DFT results

MoPO4 (#63) | r2SCAN+U | volume of the conventional unit cell (24 atoms) 284.2 Å³